KNa2AlH6 [R3] by DFT-r2SCAN => volume 12.2 Å³/atom